According to r2SCAN+SOC, holes in Ba<sub>8</sub>Bi<sub>4</sub>O<sub>17</sub> (P1) (remark: The undoped crystal's own electrons and holes change the coefficient by 10 μV/K or more up to 10¹⁸ per cm³ at 900 K, and the second set's often at heavier doping and lower temperature too. Those values hang on the gap, and on giving electrons and holes the same relaxation time. r2SCAN usually makes a gap too narrow. HSE06 gives these bands a gap of 1.60 eV) has a highest power factor over relaxation time (300 K) of 4.2 ×10¹⁰ W/(m K² s), a highest power factor over relaxation time (600 K) of 7.6 ×10¹⁰ W/(m K² s) and a highest power factor over relaxation time (900 K) of 10 ×10¹⁰ W/(m K² s).